DFT results

Mg2SSe (P-4m2, no. 115) was studied in LDA, where its conventional cell volume equals 96.41 Å³, its number of formula units Z equals 1 and its volume per atom equals 24.10 Å³.
Within r2SCAN+U, Sr4Mn3O8Cl2 (I4/mmm, no. 139) is found to have a conventional cell volume (Z = 2) of 482.1 Å³.
CsNiAsO4 (R-3, no. 148) was studied in HSE06, where its conventional cell volume (hexagonal axes, Z = 6) equals 700.1 Å³ and its volume per atom equals 16.67 Å³.
Within PET-OMAD-S (machine-learned potential), In3As2Sb (Immm) is found to have a conventional cell volume of 290.6 Å³ and a number of formula units Z of 2.
Within MACE-MPA-0 (machine-learned potential), Co3FeAl4 (P4/mmm, no. 123) is found to have a conventional cell volume (8 atoms) of 92.50 Å³ and a volume per atom of 11.56 Å³.
Within PBEsol, TiNb2Pt4Al (R-3m) is found to have a conventional cell volume (hexagonal axes, Z = 3) of 378.4 Å³ and a volume per atom of 15.77 Å³.
ScSeCl (F-43m, no. 216) was studied in r²SCAN, where its conventional cell volume (12 atoms) equals 272.0 Å³.
BN (F-43m) was studied in HSE06, where its conventional cell volume equals 46.48 Å³ and its number of atoms in the cell equals 8.
Within PET-OMAD-S (machine-learned potential), Hf2TiN3 (C2/c, no. 15) is found to have a conventional cell volume of 257.7 Å³, a number of atoms in the cell of 24 and a volume per atom of 10.74 Å³.
Ti2N (P63/mmc, no. 194) was studied in LDA, where its conventional cell volume equals 71.48 Å³ and its number of formula units Z equals 2.
Within PBEsol, Pb5S2Se3 (I4/mmm, no. 139) is found to have a conventional cell volume (20 atoms) of 547.2 Å³.
ScN (P42/mnm, no. 136) was studied in optPBE-vdW, where its conventional cell volume (Z = 4) equals 120.6 Å³ and its volume per atom equals 15.08 Å³.
Ga4SnTeSe3 (Pnma, no. 62) was studied in r2SCAN+rVV10, where its conventional cell volume equals 950.4 Å³, its number of atoms in the cell equals 36 and its volume per atom equals 26.40 Å³.
Within PBEsol, AcLuS3 (Cmcm, no. 63) is found to have a conventional cell volume (20 atoms) of 477.1 Å³.
C9H11N3O2 (P-1, no. 2) was studied in r2SCAN+rVV10, where its conventional cell volume equals 437.0 Å³ and its number of formula units Z equals 2.
Within PET-MAD-S 1.6 (machine-learned potential), MgLi2SiS2Se2 (Fmm2, no. 42) is found to have a conventional cell volume (Z = 4) of 691.5 Å³.
Within PET-OMat-S (machine-learned potential), Ti3GeO8 (Pmmm) is found to have a conventional cell volume (12 atoms) of 125.9 Å³.
Within SOGGA11, PbHg2S2Se (Cmc21, no. 36) is found to have a conventional cell volume (Z = 4) of 792.6 Å³.
Li2Ti3Pt2AuAl3 (Imm2, no. 44) was studied in B3LYP, where its conventional cell volume (Z = 2) equals 346.9 Å³.
Within r2SCAN+U, Sc6NpO12 (R-3, no. 148) is found to have a conventional cell volume (hexagonal axes, 57 atoms) of 674.3 Å³ and a volume per atom of 11.83 Å³.
Within r²SCAN, face-centered cubic Cu is found to have a conventional cell volume (4 atoms) of 45.89 Å³.
Within r²SCAN, LaY3Rh4 (Cm, no. 8) is found to have a conventional cell volume (Z = 2) of 346.4 Å³ and a volume per atom of 21.65 Å³.
La6NbO12 (R-3) was studied in r²SCAN, where its conventional cell volume (hexagonal axes, Z = 3) equals 916.0 Å³ and its volume per atom equals 16.07 Å³.
Nb4Co3 (P6/mmm, no. 191) was studied in HSE06, where its conventional cell volume equals 99.48 Å³, its number of formula units Z equals 1 and its volume per atom equals 14.21 Å³.